DFT results

Crystal & Space group & Functional & Remark & Result \\
\hline
SrHN & I4mm & DFT-LDA & - & unit-cell volume (Z = 2) 81.13 Å³ \\
SnPbZn2SeTe3 & Pm & BEEF-vdW & - & unit-cell volume (8 atoms) 264.0 Å³ \\
V3Mo3Al2C4 & P-3m1 & SOGGA & - & unit-cell volume (Z = 1) 137.1 Å³; volume per atom 11.43 Å³ \\
NaTlS & P4/nmm & rev-vdW-DF2 & - & unit-cell volume 151.4 Å³; number of atoms in the cell 6 \\
RhSbO4 & Cmmm & GGA-PBEsol & - & unit-cell volume 133.8 Å³; number of formula units Z 2 \\
Sr3MnO5 & Immm & r²SCAN+U & - & unit-cell volume (Z = 2) 251.1 Å³ \\
wurtzite ZnTe & - & Stillinger-Weber (force field) & - & unit-cell volume 113.5 Å³; number of formula units Z 2 \\
MgO & I4/m & r²SCAN & - & unit-cell volume 224.8 Å³; number of formula units Z 8 \\
α-Mg3Sb2 & - & rVV10 & - & unit-cell volume 134.9 Å³; number of formula units Z 1 \\
BaZnF4 & Pnma & r²SCAN & - & unit-cell volume (24 atoms) 354.0 Å³ \\
Mg2CdZnTe4 & Pmm2 & PET-MAD-S 1.6 (machine-learned potential) & - & unit-cell volume 261.2 Å³; number of formula units Z 1 \\
Ag4CuAl5 & P-6m2 & DFT-LDA & - & unit-cell volume 152.6 Å³; number of atoms in the cell 10 \\
LuBiO3 & R3c & r²SCANh & - & unit-cell volume (hexagonal axes, 30 atoms) 460.5 Å³; volume per atom 15.35 Å³ \\
alpha-MnS & - & LAK & - & unit-cell volume 144.4 Å³; number of formula units Z 4 \\
AlBP2 & P-6m2 & PBE+D3 & - & unit-cell volume (4 atoms) 83.10 Å³ \\
Ag12NiIn3 & P4/mmm & SevenNet-l3i5 (machine-learned potential) & - & unit-cell volume (Z = 1) 294.2 Å³ \\
Ta3V2Re6Si & Cmmm & PET-MAD-S 1.6 (machine-learned potential) & - & unit-cell volume 359.5 Å³; number of formula units Z 2; volume per atom 14.98 Å³ \\
Nb5W2 & R-3m & PET-OMat-S (machine-learned potential) & - & unit-cell volume (hexagonal axes) 369.5 Å³; number of formula units Z 3; volume per atom 17.59 Å³ \\
Ta2I & C2/m & GGA-PBEsol & - & unit-cell volume (6 atoms) 122.5 Å³ \\
Hf2TiSe6 & C2/m & r²SCAN+D3(BJ) & - & unit-cell volume (18 atoms) 433.3 Å³; volume per atom 24.07 Å³ \\
ScCu3 & I4/mmm & r²SCAN & - & unit-cell volume (Z = 2) 111.3 Å³ \\
PbYBiSe4 & P2/m & r²SCAN & - & unit-cell volume 213.8 Å³; number of formula units Z 1; volume per atom 30.55 Å³ \\
α-Co & - & GGA-PBE & - & unit-cell volume 21.66 Å³; number of atoms in the cell 2; volume per atom 10.83 Å³ \\
SrCu3Al2 & P6/mmm & SevenNet-0 (machine-learned potential) & - & unit-cell volume (6 atoms) 104.7 Å³ \\
CdIn7 & Fm-3m & SevenNet-l3i5 (machine-learned potential) & - & unit-cell volume 872.9 Å³; number of formula units Z 4; volume per atom 27.28 Å³ \\
Pd4Ni2Ge3 & Amm2 & optB88-vdW & - & unit-cell volume 261.9 Å³; number of formula units Z 2 \\
Sc2ZrTe3 & R-3m & r²SCAN+rVV10 & - & unit-cell volume (hexagonal axes) 444.6 Å³; number of formula units Z 3 \\
HFeS2 & Cmcm & DFT-LDA & doubtful & unit-cell volume 207.2 Å³; number of formula units Z 4 \\
MgRuAgIn & P-42m & MACE-MPA-0 (machine-learned potential) & - & unit-cell volume (16 atoms) 277.7 Å³ \\
FeH3 & Pm-3m & rSCAN & - & unit-cell volume (Z = 1) 17.68 Å³ \\
C20H18Cl4N8Pd2 & P-1 & r²SCAN+rVV10 & - & unit-cell volume 574.1 Å³; number of formula units Z 1 \\
NiCu4Al2 & R3m & MACE-MPA-0 (machine-learned potential) & - & unit-cell volume (hexagonal axes) 264.7 Å³; number of formula units Z 3 \\